With DFT (r2SCAN), we obtain for tetragonal CePdSb₂ (P4/nmm) an average Ce Bader charge of 1.51 e, an average Pd Bader charge of -0.59 e and an average Sb Bader charge of -0.46 e.
With r2SCAN+U, we obtain for orthorhombic MnVF₅·2H₂O (Imma) a formation energy of -2.18 eV/atom.
Calculations on CuSnZn2O4 (Pmm2) with MS1 yield a net magnetic moment μ of 0.12 Bohr magnetons per atom.
Calculations on tetragonal Ti₂TaMoNi₂ (P4mm) with DFT (r2SCAN) yield a density of electronic states g(E) within roughly 0.2 eV on either side of the Fermi level of 0.937 states/eV per atom, an elastic stiffness coefficient c11 of 228.9 GPa, an elastic stiffness coefficient c12 of 153.7 GPa, an elastic stiffness coefficient c13 of 132.9 GPa, an elastic stiffness coefficient c33 of 301.8 GPa and an elastic stiffness coefficient c44 of -31.40 GPa.